Within HSE06, Rh on Mg's site in amorphous MgAl2O4 (mean over sites) (remark: this method missed its lab check; a learned potential made the glass) is found to have a vertical level above valence band (charge +2 to +1) of 1.89 eV, a vertical level below conduction band (charge +2 to +1) of 3.29 eV, a vertical level above valence band (charge +1 to 0) of 4.30 eV, a vertical level below conduction band (charge +1 to 0) of 0.87 eV, a vertical level above valence band (charge 0 to +1) of 0.70 eV and a vertical level below conduction band (charge 0 to +1) of 4.47 eV.
Interstitial oxygen in melt-quenched amorphous La2O3 (mean value for the sites sampled) was studied in HSE06 (remark: this method missed its lab check; a learned potential made the glass; only 2 of 4 sites gave a value; often inside a band), where its vertical level above valence band (charge 0 to +1) equals -0.18 eV and its vertical level below conduction band (charge 0 to +1) equals 4.87 eV.
Within HSE06, cobalt incorporated on the silicon site in melt-quenched amorphous Si2N2O (mean value for the sites sampled) (remark: this method missed its lab check in oxides; a learned potential made the glass) is found to have a vertical level above valence band (charge -2 to -1) of 1.45 eV and a vertical level below conduction band (charge -2 to -1) of 3.24 eV.
Zr on La's site in amorphous La2Si2O7 (mean over sites) was studied in HSE06 (remark: this method missed its lab check; a learned potential made the glass; only 1 of 6 sites gave a value), where its vertical level above valence band (charge +1 to 0) equals 5.51 eV, its vertical level below conduction band (charge +1 to 0) equals 0.02 eV, its vertical level above valence band (charge 0 to -1) equals 5.97 eV and its vertical level below conduction band (charge 0 to -1) equals -0.21 eV.